Simulation summary

Calculations on Mo2Ti3N5 [I4/mmm] with DFT-PBEsol yield a volume of the conventional unit cell of 190.8 Å³ and a number of formula units Z of 2. With PET-OMat-S (machine-learned potential), we obtain for CuGaSe$_2$ (CGSe) [No. 156] a conventional cell volume of 91.66 Å³ and a number of formula units Z of 1. Calculations on CaPt$_2$SiGe [No. 107] with DFT-PBEsol yield a unit cell volume of 178.8 Å³ and a number of atoms in the cell of 10. With PBE+U, we obtain for Cs$_3$GdCl$_6$ [No. 225] a unit cell volume (Z = 4) of 1696 Å³. Calculations on Zr$_3$NiIrAuAl$_3$ [No. 174] with DFT-r2SCAN yield a volume of the conventional unit cell (Z = 1) of 155.5 Å³. Calculations on Mg$_3$Y$_2$Cu$_2$ [No. 65] with rev-vdW-DF2 yield a volume of the conventional unit cell (Z = 2) of 312.7 Å³ and a volume per atom of 22.34 Å³. With MACE-MPA-0 (machine-learned potential), we obtain for MnFeB8 [P2/m] a volume of the unit cell (Z = 1) of 71.10 Å³. With DFT-PBEsol, we obtain for Mn2N [P63/mmc] a cell volume V (Z = 2) of 50.84 Å³. Calculations on K5Ru8P9 [C2/m] with r²SCAN+rVV10 yield a unit cell volume (44 atoms) of 905.1 Å³. With DFT-r2SCAN, we obtain for K$_2$Ce(NO$_3$)$_6$ [No. 14] a unit cell volume of 704.7 Å³, a number of atoms in the cell of 54 and a volume per atom of 13.05 Å³. With PET-OMat-S (machine-learned potential), we obtain for BaPt [P63/mmc] a conventional cell volume of 126.4 Å³ and a number of formula units Z of 2. With DFT-r2SCAN, we obtain for Zr2TiN2 [C2/m] a unit cell volume (Z = 4) of 270.3 Å³. With PET-OMat-S (machine-learned potential), we obtain for La$_2$LuScO$_6$ [No. 6] a volume of the conventional unit cell of 166.7 Å³ and a number of atoms in the cell of 10. Calculations on BeGeW2Te6 [Cm] with r²SCAN+rVV10 yield a unit cell volume (20 atoms) of 516.8 Å³. Calculations on rammelsbergite (NiAs2) [Pnnm] with DFT-r2SCAN yield a unit cell volume (Z = 2) of 97.55 Å³. With DFT-PBEsol, we obtain for Ti3VFe4 [P4/mmm] a volume of the unit cell of 97.52 Å³ and a number of atoms in the cell of 8. Calculations on SbICl2 [Pnma] with HSE06+D3 yield a unit cell volume of 505.4 Å³ and a number of formula units Z of 4. Calculations on Sc$_2$SnSiO$_7$ [No. 8] with rigid-ion Morse (force field) (remark: doubtful: it relaxed to a cell whose proportions differ from the given one's by over 8%) yield a cell volume V (Z = 2) of 295.9 Å³. With DFT-PBE, we obtain for Sb (elemental antimony) [No. 123] a unit cell volume of 30.06 Å³ and a number of atoms in the cell of 1. With DFT-r2SCAN, we obtain for V$_3$O$_7$ (trivanadium heptaoxide) [No. 12] a volume of the conventional unit cell (Z = 6) of 697.8 Å³. With PBE+U, we obtain for Sr$_4$TlV$_3$O$_{12}$ [No. 139] a cell volume (Z = 2) of 517.6 Å³ and a volume per atom of 12.94 Å³. Calculations on ScGa2AlO6 [R3] with DFT (LDA) yield a cell volume (hexagonal axes, 30 atoms) of 287.8 Å³. Calculations on SnHf$_5$N$_8$ [No. 166] with MACE-MPA-0 (machine-learned potential) yield a volume of the conventional unit cell (hexagonal axes, Z = 3) of 555.6 Å³. With DFT-PBEsol, we obtain for CrMo [Fd-3m] a unit cell volume (Z = 8) of 213.4 Å³ and a volume per atom of 13.34 Å³.